DFT results

Calculations on half-Heusler lithium zinc arsenide (LiZnAs) (#216) with r²SCAN yield an isochoric molar heat capacity at 50 K of 17.1 J/(mol K), an isochoric molar heat capacity at 100 K of 40.2 J/(mol K), an isochoric molar heat capacity at 200 K of 60.9 J/(mol K), an isochoric molar heat capacity at 298 K of 67.8 J/(mol K), an isochoric molar heat capacity at 600 K of 72.9 J/(mol K) and an isochoric molar heat capacity at 1000 K of 74.1 J/(mol K).
With r2SCAN+U, we obtain for Mg₆CrVO₈ (#123) an E_above_hull of 89 meV atom⁻¹, a Fermi-level density of states of 0.04 per eV per atom, a bare electronic specific heat coefficient γ of 1.6 mJ/(mol K²) and a density of 4.07 g/cm^3.
Calculations on PmPo (#225) with r2SCAN+rVV10 (remark: 4f levels left out) yield an E_above_hull of 36 meV atom⁻¹, a Fermi-level density of states of 0.63 per eV per atom, a bare electronic specific heat coefficient γ of 2.96 mJ/(mol K²), a density of 8.82 g/cm^3 and a formation energy per atom including spin-orbit coupling of -1.176 eV/atom.
Calculations on Ti₄TaSi₅ (#123) with PBEsol+DMFT yield a Sommerfeld coefficient γ of 16.12 mJ/(mol K²).
With PBEsol+DMFT, we obtain for the (001) surface of RuGeSi (P4/nmm) (10.7 Å film) a Sommerfeld coefficient γ of 2.163 mJ/(mol K²).
With PBEsol+DMFT, we obtain for TaFeGa₅ (#123) (ε_biax = -2.25% in the (001) plane) a Sommerfeld coefficient γ of 7.826 mJ/(mol K²).
With r²SCAN, we obtain for Ta₂Nb₃Ru (#65) an E_above_hull of 43 meV atom⁻¹, a cohesive energy of 7.09 eV/atom, a Fermi-level density of states of 0.64 per eV per atom, a bare electronic specific heat coefficient γ of 9.00 mJ/(mol K²), a density of 11.96 g/cm^3 and a formation energy per atom including spin-orbit coupling of -0.174 eV/atom.
Calculations on non-crystalline Si₁₀.₄Nb₁₀.₁Ta₈.₆Pb₁.₅O₆₉.₃ with r2SCAN+rVV10 (remark: a learned potential made the glass) yield a vibrational entropy S_vib at room temperature of 2.26 k_B per atom and a ZPE of 81.1 meV atom⁻¹.